{"formula": "In₄IrNiBa₂", "sg": "Amm2, orthorhombic", "xc": "r²SCAN", "mean Bader charge on barium atoms [e]": 1.19, "mean Bader charge on nickel atoms [e]": -0.69, "mean Bader charge on iridium atoms [e]": -1.40, "mean Bader charge on indium atoms [e]": -0.07}
{"formula": "AlFeLa₂", "sg": "Cm, monoclinic", "xc": "r²SCAN", "mean Bader charge on lanthanum atoms [e]": 0.71, "mean Bader charge on iron atoms [e]": -1.91, "mean Bader charge on aluminum atoms [e]": 0.49}
{"formula": "Pb₃YbCa₂Li₃", "sg": "P6̄m2, hexagonal", "xc": "r²SCAN", "mean Bader charge on lithium atoms [e]": 0.85, "mean Bader charge on calcium atoms [e]": 1.33, "mean Bader charge on ytterbium atoms [e]": 1.33, "mean Bader charge on lead atoms [e]": -2.18}
{"formula": "GaZn₅", "sg": "Cmmm, orthorhombic", "xc": "r²SCAN", "mean Bader charge on zinc atoms [e]": 0.03, "mean Bader charge on gallium atoms [e]": -0.13}
{"formula": "Zn₄Cu₄Zr₃", "sg": "Immm, orthorhombic", "xc": "r²SCAN", "mean Bader charge on zirconium atoms [e]": 1.34, "mean Bader charge on copper atoms [e]": -0.69, "mean Bader charge on zinc atoms [e]": -0.32}
{"formula": "Sn₂Pd₅La₂", "sg": "P4/mmm, tetragonal", "xc": "r²SCAN", "mean Bader charge on lanthanum atoms [e]": 1.58, "mean Bader charge on palladium atoms [e]": -0.64, "mean Bader charge on tin atoms [e]": 0.03}
{"formula": "elpasolite cesium silver antimony chloride", "xc": "r2SCAN+rVV10", "mean Bader charge on cesium atoms [e]": 0.89, "mean Bader charge on silver atoms [e]": 0.65, "mean Bader charge on antimony atoms [e]": 1.66, "mean Bader charge on chlorine atoms [e]": -0.68}
{"formula": "Ir₅Ti₂Ge", "sg": "Pbam, orthorhombic", "xc": "r²SCAN", "mean Bader charge on titanium atoms [e]": 1.63, "mean Bader charge on iridium atoms [e]": -0.74, "mean Bader charge on germanium atoms [e]": 0.46}
{"formula": "PbRb₂Sb₂", "sg": "C2/m, monoclinic", "xc": "r2SCAN+rVV10", "mean Bader charge on rubidium atoms [e]": 0.73, "mean Bader charge on lead atoms [e]": 0.06, "mean Bader charge on antimony atoms [e]": -0.76}
{"formula": "Bi₄Sr₃", "sg": "Cmcm, orthorhombic", "xc": "r2SCAN+rVV10", "mean Bader charge on strontium atoms [e]": 1.37, "mean Bader charge on bismuth atoms [e]": -1.03}
{"formula": "AgY₄C₂", "sg": "Cmcm, orthorhombic", "xc": "r²SCAN", "mean Bader charge on yttrium atoms [e]": 1.60, "mean Bader charge on silver atoms [e]": -1.77, "mean Bader charge on carbon atoms [e]": -2.31}
{"formula": "ZnYFrSe₃", "sg": "Cmcm, orthorhombic", "xc": "r2SCAN+rVV10", "mean Bader charge on francium atoms [e]": 0.82, "mean Bader charge on yttrium atoms [e]": 1.97, "mean Bader charge on zinc atoms [e]": 0.73, "mean Bader charge on selenium atoms [e]": -1.17}
{"formula": "La2AuGa12", "sg": "P4/nbm", "xc": "r²SCAN", "mean Bader charge on lanthanum atoms [e]": 1.44, "mean Bader charge on gold atoms [e]": -1.17, "mean Bader charge on gallium atoms [e]": -0.14}
{"formula": "PbTe₃", "sg": "I4/mmm, tetragonal", "xc": "r2SCAN+rVV10", "mean Bader charge on lead atoms [e]": 0.65, "mean Bader charge on tellurium atoms [e]": -0.22}
{"formula": "CoNiY₂O₆", "sg": "P2₁/c, monoclinic", "xc": "r2SCAN+U", "mean Bader charge on yttrium atoms [e]": 2.25, "mean Bader charge on nickel atoms [e]": 1.34, "mean Bader charge on cobalt atoms [e]": 1.64, "mean Bader charge on oxygen atoms [e]": -1.25}
{"formula": "LaMnPdSi2", "sg": "I-4m2", "xc": "r²SCAN", "mean Bader charge on lanthanum atoms [e]": 1.52, "mean Bader charge on manganese atoms [e]": 0.54, "mean Bader charge on palladium atoms [e]": -0.89, "mean Bader charge on silicon atoms [e]": -0.59}
{"formula": "ZnLuRbSe₃", "sg": "Cmcm, orthorhombic", "xc": "r2SCAN+rVV10", "mean Bader charge on rubidium atoms [e]": 0.82, "mean Bader charge on lutetium atoms [e]": 1.92, "mean Bader charge on zinc atoms [e]": 0.72, "mean Bader charge on selenium atoms [e]": -1.16}
{"formula": "MnAg₂Cl₆", "sg": "P2₁/c, monoclinic", "xc": "r2SCAN+U", "mean Bader charge on silver atoms [e]": 0.78, "mean Bader charge on manganese atoms [e]": 1.60, "mean Bader charge on chlorine atoms [e]": -0.53}
{"formula": "La₂CaP", "sg": "R3̄m, rhombohedral", "xc": "r2SCAN+rVV10", "mean Bader charge on calcium atoms [e]": 0.00, "mean Bader charge on lanthanum atoms [e]": 0.99, "mean Bader charge on phosphorus atoms [e]": -1.86}
{"formula": "Hf6PtBi2", "sg": "P-62m", "xc": "r²SCAN", "mean Bader charge on hafnium atoms [e]": 1.01, "mean Bader charge on platinum atoms [e]": -2.70, "mean Bader charge on bismuth atoms [e]": -1.69}
{"formula": "AlCuTeSe", "sg": "I2₁2₁2₁, orthorhombic", "xc": "r²SCAN", "mean Bader charge on copper atoms [e]": 0.32, "mean Bader charge on aluminum atoms [e]": 2.10, "mean Bader charge on tellurium atoms [e]": -1.12, "mean Bader charge on selenium atoms [e]": -1.30}
{"formula": "Hg₂K₂Br₅", "sg": "C2/m, monoclinic", "xc": "r2SCAN+rVV10", "mean Bader charge on potassium atoms [e]": 0.86, "mean Bader charge on mercury atoms [e]": 0.55, "mean Bader charge on bromine atoms [e]": -0.56}
{"formula": "Fe₉NbTa₂", "sg": "R3̄m, rhombohedral", "xc": "r²SCAN", "mean Bader charge on tantalum atoms [e]": 0.97, "mean Bader charge on niobium atoms [e]": 1.13, "mean Bader charge on iron atoms [e]": -0.34}
{"formula": "Sc3C2", "sg": "R-3c", "xc": "r²SCAN", "mean Bader charge on scandium atoms [e]": 1.61, "mean Bader charge on carbon atoms [e]": -2.42}